Calculated properties

Calculations on Li3Mg2ZnAs3 in Imm2 with r2SCAN yield a conventional cell volume (18 atoms) of 337.1 Å³.
Calculations on CsTaCl6 (cesium hexachlorotantalate) in P4/nmm with r2SCAN+rVV10 yield a conventional cell volume of 505.4 Å³, a number of formula units Z of 2 and a volume per atom of 31.59 Å³.
With r2SCAN+rVV10, we obtain for Tl2Mo2O7 in Cmce a conventional cell volume of 1536 Å³ and a number of atoms in the cell of 88.
With PBEsol, we obtain for HfNbAlC in P-3m1 a conventional cell volume of 122.5 Å³ and a number of atoms in the cell of 8.
Calculations on Nb4Se3S5 in Cm with r2SCAN+rVV10 yield a conventional cell volume of 493.3 Å³, a number of formula units Z of 2 and a volume per atom of 20.56 Å³.
Calculations on Hg2Zn2Se3S in C2 with HSEsol yield a conventional cell volume of 388.2 Å³, a number of formula units Z of 2 and a volume per atom of 24.26 Å³.
Calculations on Cu2GaAlO4 in C2/m with MACE-MPA-0 (machine-learned potential) yield a conventional cell volume of 174.3 Å³ and a number of formula units Z of 2.
Calculations on Lu2Th3Sn3B in P63/mcm with r2SCAN yield a conventional cell volume of 479.2 Å³ and a number of formula units Z of 2.
With MACE-MPA-0 (machine-learned potential), we obtain for Ti2MnIn in P4/mmm (remark: doubtful: it relaxed to a cell whose proportions differ from the given one's by over 8%) a conventional cell volume of 64.59 Å³ and a number of formula units Z of 1.
Calculations on HfTa2NbO8 in Imm2 with MACE-MPA-0 (machine-learned potential) yield a conventional cell volume (Z = 2) of 294.8 Å³.
With r2SCAN, we obtain for Hf4Pd5Sn4 in P-43m a conventional cell volume (Z = 1) of 261.4 Å³ and a volume per atom of 20.11 Å³.
With r2SCAN, we obtain for Gd2MgRhO6 in P21/c a conventional cell volume of 231.8 Å³ and a number of atoms in the cell of 20.
With r2SCAN+rVV10, we obtain for IrCuMg4 in P4/mmm a conventional cell volume (6 atoms) of 119.1 Å³.
Calculations on ordered ZnSe0.5S0.5 in Pmn21 with SevenNet-l3i5 (machine-learned potential) yield a conventional cell volume of 175.7 Å³ and a number of atoms in the cell of 8.
Calculations on Rb2KTlBr4 in P2/m with HSE06 yield a conventional cell volume (Z = 1) of 320.6 Å³ and a volume per atom of 40.08 Å³.
Calculations on KAu3Sn3 in Pmmn with r2SCAN yield a conventional cell volume (14 atoms) of 340.8 Å³.
With r2SCAN, we obtain for Mg2Pt in I4/mcm a conventional cell volume (Z = 4) of 224.6 Å³ and a volume per atom of 18.72 Å³.
Calculations on Ti2Sn2Te3SSe4 in P1 with HSE06 yield a conventional cell volume of 405.7 Å³, a number of formula units Z of 1 and a volume per atom of 33.81 Å³.
Calculations on AgCu2Al3 in P-3m1 with PBEsol yield a conventional cell volume of 84.28 Å³ and a number of atoms in the cell of 6.
With SCAN, we obtain for fcc nickel a conventional cell volume (4 atoms) of 41.76 Å³ and a volume per atom of 10.44 Å³.
With PBE+D3(BJ), we obtain for NbBiI in P3m1 a conventional cell volume of 80.04 Å³ and a number of atoms in the cell of 3.
Calculations on GaI2 in R3c with r2SCAN+rVV10 yield a conventional cell volume (hexagonal axes) of 4159 Å³ and a number of atoms in the cell of 108.
Calculations on Cd4As2Br3 in Pa-3 with HSE06 yield a conventional cell volume of 2128 Å³ and a number of atoms in the cell of 72.
Calculations on CuInTe2 (copper indium telluride) in I-42d with HSE06+D3 yield a conventional cell volume (16 atoms) of 463.5 Å³.
With r2SCAN, we obtain for Cs2Cu(CO3)2 in C2/m a conventional cell volume (22 atoms) of 383.7 Å³.
With SevenNet-0+D3(BJ) (machine-learned potential), we obtain for Sr4SbTe2Cl in I4/mmm a conventional cell volume (16 atoms) of 566.2 Å³.
Calculations on hexagonal close-packed palladium with PBEsol yield a conventional cell volume of 29.20 Å³ and a number of atoms in the cell of 2.
With r2SCAN, we obtain for PdBe4Zn in F-43m a conventional cell volume (24 atoms) of 233.0 Å³.
Calculations on Ir3PtB8 in Fmm2 with r2SCAN yield a conventional cell volume of 465.6 Å³ and a number of formula units Z of 4.
With PBEsol, we obtain for HfInSe2 in R3m a conventional cell volume (hexagonal axes) of 287.7 Å³ and a number of atoms in the cell of 12.
With BEEF-vdW, we obtain for Si2ON2 in Cmc21 a conventional cell volume of 240.8 Å³, a number of formula units Z of 4 and a volume per atom of 12.04 Å³.
Calculations on MoTaCSi in R3m with PBE yield a conventional cell volume (hexagonal axes, Z = 3) of 163.5 Å³.